Task: estimate the revPBE result for trirutile nickel tantalate.
Answer: calculated band gap 1.52 eV